DFT results

We ran DFT (r2SCAN) on rhombohedral Sr3YbIrO6 [R-3c] and found that its electron density of states mass is 20 m_e, its effective density of conduction states at 300 K is 2.2e+21 per cm³, its distance to the next conduction band of its spin is 2.51 eV, its hole mass is 5.1 m_e, its hole density of states mass is 11 m_e and its effective density of valence states at 300 K is 9.4e+20 per cm³.
When a Ti substitutional on Ge (6-fold site) in cubic spinel Ge3N4 (1 in every 24 substituted) is calculated with DFT (LDA) (remark: doubtful: it includes the strain energy of another functional's geometry), the substitution energy is -2.50 eV.
When orthorhombic AgMg2F5 [Cmcm] (300 K) is calculated with DFT (r2SCAN), the lattice thermal conductivity within one 100 nm grain (a) is 3.7 W/(m K), the lattice thermal conductivity within one 100 nm grain (b) is 2.0 W/(m K) and the lattice thermal conductivity within one 100 nm grain (c) is 2.6 W/(m K).
We ran r2SCAN+U on NiZrTeO6 [P-31c] and found that its volume is 11.7 Å³/atom.